With r²SCAN+DMFT at 600 K, we obtain for tetragonal ZnNi<sub>2</sub>O<sub>4</sub> (zinc nickel oxide) (I4<sub>1</sub>/a) a relative spectral weight of the magnetic ions at the poorer edge of that gap of 56 %. Calculations on rhombohedral Ni<sub>3</sub>AlO<sub>6</sub> (nickel aluminum oxide) (R3) (double counting: following, bands: pbesol, kelvin: 600) with PBEsol+DMFT at 600 K yield a relative spectral weight of the magnetic ions at the poorer edge of that gap of 0.00 %.